Computed values

| crystal | symmetry | case | functional | remark | result |
|---|---|---|---|---|---|
| Rb₃RhH₆ | Fm-3m, no. 225 | at 6 GPa | HSE06+BSE | - | refractive index at 589 nm including excitonic effects 2.060 |
| La₆Zn₅Ge | Cmmm, no. 65 | - | r2SCAN meta-GGA | - | 450 nm reflectance 55 %; 550 nm reflectance 60 %; 633 nm reflectance 61 %; 650 nm reflectance 61 % |
| BaTe | P63/mmc | Ba vacancy, in the growth that favours it most | r²SCAN+rVV10 with HSE06 band edges | - | defect formation energy with E_F halfway between the VBM and CBM 1.28 eV |
| V6C3N2 | C2/m | - | r2SCAN meta-GGA | - | volume per atom 9.5 A^3/atom |
| HfZrO₄ | Cmmm, no. 65 | Cr substituting for Zr | r²SCAN with HSE06 band edges | - | (1−/2−) thermodynamic transition level above the valence band edge 4.70 eV; (1−/2−) thermodynamic transition level below the conduction band edge 0.60 eV |
| TiFeIr6 | P4/mmm | - | r2SCAN meta-GGA | - | maximum local spin magnetic moment μ_spin within a sphere 3.27 Bohr magnetons |
| Hg₂SnSe₄ | I-4, no. 82 | holes | HSE06 + spin-orbit coupling | - | peak thermoelectric power factor per relaxation time at 300 K for a thermopower magnitude of 100 μV/K or more 6.8 ×10¹⁰ W/(m K² s); peak thermoelectric power factor per relaxation time at 600 K for a thermopower magnitude of 100 μV/K or more 27 ×10¹⁰ W/(m K² s) |
| Zr₂Ru₅AlSi₂ | P4/mbm, no. 127 | - | r2SCAN meta-GGA | - | intraband plasma frequency 2.44 eV; root-mean-square Fermi velocity 3.28 ×10⁵ m/s; ρλ 31.3 ×10⁻¹⁶ Ω m²; smallest principal plasma frequency 1.48 eV; maximum plasma energy ħω_p 3.67 eV; electrical resistivity times electron mean free path (ρ·λ) for transport along the best axis 16.0 ×10⁻¹⁶ Ω m² |
| Ba₂CuAl | R3m, no. 160 | - | r²SCAN+rVV10 | - | interband ε_2 at 0.5 eV 38; interband ε_2 at 0.75 eV 41; interband ε_2 at 1 eV 36; interband ε_2 at 1.25 eV 28; interband ε_2 at 1.5 eV 18; interband ε_2 at 2 eV 7.4 |
| K₄AcPu₃O₁₂ | I4/mmm, no. 139 | - | r2SCAN meta-GGA | - | theoretical energy gap 0.62 eV |
| C₈H₆ClNO₃ | P4₃, no. 78 | - | r²SCAN+rVV10 shifted to the HSE06 gap | - | refractive index in the long-wavelength limit 1.66; ε_∞ 2.76; n at 589 nm 1.68; long-wavelength refractive-index anisotropy 0.000; birefringence (λ = 589 nm) 0.001; ν_d 45 |
| ScZrB₂₄ | R-3m, no. 166 | - | r2SCAN meta-GGA | - | L* 60; CIELAB red-green coordinate a* -10; CIE b* -12; chroma C* 16 |
| C₄H₄CaO₆ | C2/c, no. 15 | Cl substituting for O, site 8f at 0.1 0.46 0.8 | r²SCAN+rVV10 with HSE06 band edges | - | (1+/0) thermodynamic transition level above the valence band edge 3.65 eV; (1+/0) thermodynamic transition level below the conduction band edge 2.66 eV |
| La₂NiPtGa₄Al₈ | I4/mmm, no. 139 | - | DFT (PBEsol) | - | volume per atom 18.1 A^3/atom |
| Hf₂TaN₃ | C2/c, no. 15 | no spin | r2SCAN meta-GGA | - | volume per atom 11.3 A^3/atom |
| Ba₂(BO₃)Br | P-3m1, no. 164 | Ba vacancy, site 2d at 1/3 2/3 0.07 | r²SCAN with HSE06 band edges | further charges may be stable | no-phonon line energy for electron trapping by the defect in charge state -1 3.39 eV; relaxation energy E_rel (electron capture, initial charge -1) 1.15 eV; mean phonon energy ħω for electron capture at q = -1 71 meV; lower-bound Huang-Rhys factor for capture of an electron by the defect with charge -1 16.1; classical barrier for nonradiative electron capture in the -1 charge state 1.09 eV; luminescence band maximum for radiative capture of an electron by the defect with charge -1 2.24 eV |
| Fr₂LaF₆ | P-62m, no. 189 | - | HSE06 hybrid DFT | - | largest absolute integrated magnetization in any F atomic sphere 0.22 Bohr magnetons |
| AgMnF₅ | P-1, no. 2 | - | r²SCAN+U | - | principal component of the electric field gradient at the silver site -7.53 ×10²¹ V/m²; silver electric field gradient (EFG) asymmetry parameter 0.63 |
| YCCl | C2/m, no. 12 | - | r2SCAN meta-GGA | - | optical transmission window width above the lowest-energy plasmon 0.03 eV; hyperbolic window width ΔE 2.18 eV; C*_ab 17; L* value 65; a* -2; CIELAB yellow-blue coordinate b* 17 |
| Fe5Ni2Ir | I4/mmm | - | r2SCAN meta-GGA | - | nickel electric field gradient (EFG) asymmetry parameter 0.96; magnitude of e²qQ/h at the Ni site 9.45 MHz; highest nuclear quadrupole resonance frequency of nickel 5.41 MHz |
| 1L-PtSeS/1L-PdS₂ | - | - | r²SCAN+rVV10 with HSE06 band edges | - | CBO (top layer − the bottom layer) -0.484 eV |
| Mg₈Pt₂In | C2/m, no. 12 | - | r2SCAN meta-GGA | - | single-crystal elastic constant C46 1.1 GPa |
| B2 MgSc | Pm-3m, no. 221 | - | DFT-LDA | - | DOS near E_F (about ±0.4 eV) 1.122 states/eV per atom |
| MgZn₂Te₃ | Cmc2₁, no. 36 | - | HSE06 hybrid DFT | - | theoretical smallest direct gap 2.499 eV |